Calculated properties

FeMg2SrH8 [P-3m1, no. 164], n-type carriers
functional: r2SCAN with spin–orbit coupling
Seebeck coefficient at 300 K and a carrier concentration of 1e+18 cm⁻³: -563 μV K⁻¹
Seebeck coefficient at 300 K and a carrier concentration of 1e+19 cm⁻³: -365 μV K⁻¹
Seebeck coefficient at 300 K and a carrier concentration of 1e+20 cm⁻³: -179 μV K⁻¹
Seebeck coefficient at 300 K and a carrier concentration of 1e+21 cm⁻³: -52 μV K⁻¹

Sn5TeSe4 [C2/m, no. 12], n-type carriers
functional: r2SCAN with spin–orbit coupling
remark: The undoped crystal's own electrons and holes change the coefficient by 10 μV/K or more up to 10¹⁸ per cm³ at 300 K, up to 10¹⁹ at 600 K and up to 10²⁰ at 900 K, and the second set's often at heavier doping and lower temperature too. Those values hang on the gap, and on giving electrons and holes the same relaxation time. r2SCAN usually makes a gap too narrow. HSE06 gives these bands a gap of 0.14 eV
Seebeck coefficient at 300 K and a carrier concentration of 1e+18 cm⁻³: -257 μV K⁻¹
Seebeck coefficient at 300 K and a carrier concentration of 1e+19 cm⁻³: -272 μV K⁻¹
Seebeck coefficient at 300 K and a carrier concentration of 1e+20 cm⁻³: -104 μV K⁻¹
Seebeck coefficient at 300 K and a carrier concentration of 1e+21 cm⁻³: -28 μV K⁻¹

CdCu2SiTe2S2 [C2, no. 5], n-type carriers
functional: HSE06 with spin–orbit coupling
Seebeck coefficient at 300 K and a carrier concentration of 1e+18 cm⁻³: -270 μV K⁻¹
Seebeck coefficient at 300 K and a carrier concentration of 1e+19 cm⁻³: -104 μV K⁻¹
Seebeck coefficient at 300 K and a carrier concentration of 1e+20 cm⁻³: -58 μV K⁻¹

PdBaAs2 [Cmcm, no. 63], n-type carriers
functional: r2SCAN with spin–orbit coupling
remark: The undoped crystal's own electrons and holes change the coefficient by 10 μV/K or more up to 10²¹ per cm³ at 300 K, up to 10²¹ at 600 K and up to 10²¹ at 900 K, and the second set's often at heavier doping and lower temperature too. Those values, of which some even have their sign reversed, hang on the overlap, and on giving electrons and holes the same relaxation time. r2SCAN can close a real gap
Seebeck coefficient at 300 K and a carrier concentration of 1e+21 cm⁻³: -1 μV K⁻¹

Ba2Si3O8 [P21/c, no. 14], hole transport
functional: r2SCAN with spin–orbit coupling
remark: The holes are so heavy that they may hop rather than move in bands, which the calculation assumes
Seebeck coefficient at 300 K and a carrier concentration of 1e+18 cm⁻³: 729 μV K⁻¹
Seebeck coefficient at 300 K and a carrier concentration of 1e+19 cm⁻³: 531 μV K⁻¹
Seebeck coefficient at 300 K and a carrier concentration of 1e+20 cm⁻³: 332 μV K⁻¹
Seebeck coefficient at 300 K and a carrier concentration of 1e+21 cm⁻³: 131 μV K⁻¹

Ba3SbBO3 [P63/mmc], electrons
functional: HSE06 with spin–orbit coupling
Seebeck coefficient at 300 K and a carrier concentration of 1e+18 cm⁻³: -628 μV K⁻¹
Seebeck coefficient at 300 K and a carrier concentration of 1e+19 cm⁻³: -430 μV K⁻¹
Seebeck coefficient at 300 K and a carrier concentration of 1e+20 cm⁻³: -243 μV K⁻¹
Seebeck coefficient at 300 K and a carrier concentration of 1e+21 cm⁻³: -93 μV K⁻¹

TaRhSr4O8 [Cmmm, no. 65], hole transport
functional: HSE06 with spin–orbit coupling
Seebeck coefficient at 300 K and a carrier concentration of 1e+18 cm⁻³: 688 μV K⁻¹
Seebeck coefficient at 300 K and a carrier concentration of 1e+19 cm⁻³: 490 μV K⁻¹
Seebeck coefficient at 300 K and a carrier concentration of 1e+20 cm⁻³: 292 μV K⁻¹
Seebeck coefficient at 300 K and a carrier concentration of 1e+21 cm⁻³: 106 μV K⁻¹

BaLi2Si [Pmmn, no. 59], hole transport
functional: HSE06 with spin–orbit coupling
Seebeck coefficient at 300 K and a carrier concentration of 1e+18 cm⁻³: 23 μV K⁻¹
Seebeck coefficient at 300 K and a carrier concentration of 1e+19 cm⁻³: 28 μV K⁻¹
Seebeck coefficient at 300 K and a carrier concentration of 1e+20 cm⁻³: 59 μV K⁻¹
Seebeck coefficient at 300 K and a carrier concentration of 1e+21 cm⁻³: 15 μV K⁻¹

SnN2S2 [C2/m, no. 12], n-type carriers
functional: r2SCAN with spin–orbit coupling
Seebeck coefficient at 300 K and a carrier concentration of 1e+18 cm⁻³: -598 μV K⁻¹
Seebeck coefficient at 300 K and a carrier concentration of 1e+19 cm⁻³: -400 μV K⁻¹
Seebeck coefficient at 300 K and a carrier concentration of 1e+20 cm⁻³: -204 μV K⁻¹
Seebeck coefficient at 300 K and a carrier concentration of 1e+21 cm⁻³: -42 μV K⁻¹

TiO2(B), hole transport
functional: r2SCAN with spin–orbit coupling
remark: The holes are so heavy that they may hop rather than move in bands, which the calculation assumes
Seebeck coefficient at 300 K and a carrier concentration of 1e+18 cm⁻³: 767 μV K⁻¹
Seebeck coefficient at 300 K and a carrier concentration of 1e+19 cm⁻³: 569 μV K⁻¹
Seebeck coefficient at 300 K and a carrier concentration of 1e+20 cm⁻³: 372 μV K⁻¹
Seebeck coefficient at 300 K and a carrier concentration of 1e+21 cm⁻³: 187 μV K⁻¹

Sr3Se2S [P-3m1, no. 164], n-type carriers
functional: HSE06 with spin–orbit coupling
Seebeck coefficient at 300 K and a carrier concentration of 1e+18 cm⁻³: -489 μV K⁻¹
Seebeck coefficient at 300 K and a carrier concentration of 1e+19 cm⁻³: -293 μV K⁻¹
Seebeck coefficient at 300 K and a carrier concentration of 1e+20 cm⁻³: -120 μV K⁻¹
Seebeck coefficient at 300 K and a carrier concentration of 1e+21 cm⁻³: -30 μV K⁻¹

CdCs3Cl5 [I4/mcm, no. 140], n-type carriers
functional: r2SCAN with spin–orbit coupling
Seebeck coefficient at 300 K and a carrier concentration of 1e+18 cm⁻³: -420 μV K⁻¹
Seebeck coefficient at 300 K and a carrier concentration of 1e+19 cm⁻³: -229 μV K⁻¹
Seebeck coefficient at 300 K and a carrier concentration of 1e+20 cm⁻³: -78 μV K⁻¹
Seebeck coefficient at 300 K and a carrier concentration of 1e+21 cm⁻³: -12 μV K⁻¹